Computed values

Crystal & Symmetry & Method & Total spin moment [μB per formula unit] \\
\hline
Ca₆InSbO₂ & Fm3̄m & r2SCAN & 0.00 \\